First-principles data

r²SCAN gives MgAg2ZnAl (P3m1) an ε_1 at 633 nm of 8.2 and an Im(ε) at 633 nm of 16.